DFT results

Within HSE06+SOC, Sr2CdAs2 (Cmc21) is found to have a thermopower S (undoped, a direction, 600 K) of -256 μV K⁻¹, a thermopower S (undoped, a direction, 900 K) of -209 μV K⁻¹, an intrinsic Sbb(600 K) of -720 μV K⁻¹, an intrinsic Sbb(900 K) of -492 μV K⁻¹, an undoped c-axis Seebeck coefficient at 600 K of -876 μV K⁻¹ and an undoped c-axis Seebeck coefficient at 900 K of -584 μV K⁻¹.

monoclinic BaBiO3 (C2/m) was studied in r²SCAN+SOC (remark: The undoped crystal's own electrons and holes change the coefficient by 10 μV/K or more up to 10¹⁸ per cm³ at 300 K, up to 10²⁰ at 600 K and up to 10²⁰ at 900 K, and the second set's often at heavier doping and lower temperature too. Those values, of which some even have their sign reversed, hang on the gap, and on giving electrons and holes the same relaxation time. r2SCAN usually makes a gap too narrow. HSE06 gives these bands a gap of 0.59 eV), where its intrinsic Seebeck coefficient along the direction of highest electrical conductivity at 300 K equals -135 μV K⁻¹, its intrinsic Seebeck coefficient along the direction of highest electrical conductivity at 600 K equals -72 μV K⁻¹, its intrinsic Seebeck coefficient along the direction of highest electrical conductivity at 900 K equals -62 μV K⁻¹, its undoped Seebeck coefficient along the second-best conducting direction at 300 K equals 55 μV K⁻¹, its undoped Seebeck coefficient along the second-best conducting direction at 600 K equals 21 μV K⁻¹ and its undoped Seebeck coefficient along the second-best conducting direction at 900 K equals -8 μV K⁻¹.